{"compound": "orthorhombic IrFe2O6", "space_group": "No. 34", "method": "r²SCAN+U", "volume of the unit cell [Å³]": 196.9, "number of atoms in the cell": 18}
{"compound": "GeSiO4", "space_group": "Cmmm", "method": "LDA+U", "unit-cell volume [Å³]": 102.2, "number of formula units Z": 2}
{"compound": "tetragonal Ru2HfSi2", "space_group": "No. 139", "method": "r²SCAN", "volume of the unit cell [Å³]": 153.3, "number of formula units Z": 2}
{"compound": "Cd4SSe3", "space_group": "Pmn21", "method": "Hartree-Fock", "unit cell volume (16 atoms) [Å³]": 484.5, "volume per atom [Å³]": 30.28}